Task: estimate the r2SCAN+rVV10 result for TlGdTe2 in R-3m.
Answer: largest phonon frequency in the Brillouin zone 158 1/cm, frequency of the highest longitudinal optical (LO) mode at the Γ point 154 1/cm, phonon band centre 81 1/cm, ΘD from the first moment of the phonon DOS 155 K, maximum phonon gap 0 1/cm and zero-point energy 15.0 meV per atom

Q: What does SevenNet-l3i5+D3(BJ) (machine-learned potential) give for GaTaO4 (gallium tantalate) in C2/m, No. 12?
A: The bulk elastic modulus is 176 GPa.

Q: What does r2SCAN give for HfNi6Al6 in Immm, No. 71?
A: The N(EF) is 0.49 per eV per atom.

Q: What does r2SCAN+rVV10 give for RaBiBS4 in C2/m, No. 12?
A: The m*h,b is 0.62 m_0, the hole eff. mass (5° from [10−1]) is 1.3 m_0 and the hole effective mass at 29 degrees from the direction perpendicular to the ab plane is 8.5 m_0.

Q: What does r2SCAN+rVV10 give for a Li2PbGeO4(101) slab in I-42m, No. 121 (remark: perhaps lowered by a distortion)?
A: The surface energy σ is 1.34 J m-2.

Task: estimate the r2SCAN+U+rVV10 result for AgPb2MnCl8 in P2/m, No. 10.
Answer: heat of formation -1.15 eV atom⁻¹

Task: estimate the r2SCAN+rVV10 result for K4CuAgAs2 in C2/m, No. 12.
Answer: n-type DOS effective mass 0.55 m_0, effective DOS Nc (T = 300 K) 1e+19 cm^-3, energy separation to the next conduction band 0.17 eV, hole effective mass 2.9 m_0, valence-band density-of-states effective mass 2.8 m_0 and 300 K effective density of valence-band states NV 1.1e+20 cm^-3

Q: What does r2SCAN give for Zr6IrZn3 in P21/m, No. 11?
A: The cell volume per atom is 19.2 Å³/atom.

Task: estimate the r2SCAN result for K2YHfS4 in P2/m, No. 10.
Answer: bandgap calculated with spin–orbit coupling (SOC) 0.00 eV

Q: What does r2SCAN+rVV10 give for Sr3AlSb3 in Cmce, No. 64?
A: The mean Bader basin volume V_Bader of Sr is 21.8 Å³, the mean Bader basin volume V_Bader of Al is 10.1 Å³ and the mean Bader basin volume V_Bader of Sb is 54.4 Å³.

Task: estimate the r2SCAN+rVV10 result for CrPS4 (chromium thiophosphate) in C2/m, No. 12.
Answer: Cr a-axis RMS displacement at 298 K 0.078 Å, r.m.s. amplitude of vibration of chromium parallel to the b axis at 298 K 0.085 Å, rms displacement of Cr along c at 298 K 0.108 Å, P a-axis RMS displacement at 298 K 0.077 Å, r.m.s. amplitude of vibration of phosphorus parallel to the b axis at 298 K 0.092 Å and rms displacement of P along c at 298 K 0.105 Å

Q: What does revPBE+D3 give for rock-salt lithium chloride in Fm-3m, No. 225?
A: The elastic modulus C33 is 75.3 GPa, the elastic modulus C44 is 29.1 GPa and the elastic modulus C66 is 29.1 GPa.
In the lab, it shows a C44 of 24.9 GPa (rock salt, single crystal).

Q: What does PET-OMat-S (machine-learned potential) give for CaY2Ru in P4/mmm, No. 123?
A: The bulk elastic modulus is 42 GPa.

Task: estimate the r2SCAN+rVV10 result for C2/c Cu6Sn5(001) on P42/mnm TaO2(110).
Answer: shortest interatomic distance across the interface 1.93 Å and work function of the film minus that of the substrate 0.861 eV

Q: What does r2SCAN give for SrPdAg3 in P21/m?
A: The plasma energy ħω_p is 4.13 eV, the vF,rms is 6.78 ×10⁵ m/s, the electrical resistivity times electron MFP is 21.0 ×10⁻¹⁶ Ω m², the plasma frequency along the direction where it is lowest is 3.96 eV, the highest plasma frequency ωp in any direction is 4.38 eV and the product of bulk resistivity and mean free path (ρ0λ) along the optimal axis is 19.1 ×10⁻¹⁶ Ω m².

Q: What does HSE06+SOC give for conduction electrons in CaZn3O4 in Amm2, No. 38?
A: The thermopower at 300 K for a doping level of 1e+18 cm⁻³ is -333 uV/K, the thermopower at 300 K for a doping level of 1e+19 cm⁻³ is -152 uV/K and the thermopower at 300 K for a doping level of 1e+20 cm⁻³ is -41 uV/K.

Task: estimate the HSE06 result for Sc2TiCu in P4/mmm, No. 123.
Answer: electronic DOS in a window of about ±0.2 eV centered on the Fermi energy 0.835 states/eV per atom and Fermi-surface average of vF 3.122 10⁵ m/s

Q: What does r2SCAN give for NbCoNiGa in F-43m, No. 216?
A: The cell volume per atom is 13.2 Å³/atom.

Task: estimate the Stillinger-Weber (force field) result for Zn4S3Se in P3m1, No. 156.
Answer: cell volume per atom 20.6 Å³/atom

Task: estimate the r2SCAN+rVV10 result for BaCa3S4 in P63/mmc.
Answer: hole effective mass in the ab plane 1.1 m_0 and hole effective mass along c 0.34 m_0

Task: estimate the r2SCAN+SOC result for free holes in NaInO2 (sodium indate) in R-3m, No. 166.
Answer: thermopower at 900 K for a doping level of 1e+18 cm⁻³ 937 uV/K, thermopower at 900 K for a doping level of 1e+19 cm⁻³ 739 uV/K, thermopower at 900 K for a doping level of 1e+20 cm⁻³ 540 uV/K and thermopower at 900 K for a doping level of 1e+21 cm⁻³ 342 uV/K

Task: estimate the HSE06 result for In_Si at the C54-TiSi2(111)/Si(001) interface (2D concentration of 1.12×10¹⁴ atoms per cm²) (remark: a nearly equal site gives another shift; an idealized interface; the same calculation in r2SCAN failed its lab check).
Answer: ΦBn 0.63 eV and φB,p 0.52 eV

Q: What does HSE06 give for ilmenite-type calcium tin oxide (shear strain of +2.25% between the [0001] and [1-100] directions)?
A: The calculated direct gap Eg,dir is 5.095 eV, the ΔE vs. the undeformed cell is 1.244 meV per atom and the shearing stress (τ) is 1.314 GPa.

Q: What does r2SCAN+SOC give for free holes in CaAg2Te2 in P-3m1, No. 164?
A: The thermopower at 600 K for a doping level of 1e+18 cm⁻³ is 531 uV/K, the thermopower at 600 K for a doping level of 1e+19 cm⁻³ is 340 uV/K, the thermopower at 600 K for a doping level of 1e+20 cm⁻³ is 188 uV/K and the thermopower at 600 K for a doping level of 1e+21 cm⁻³ is 62 uV/K.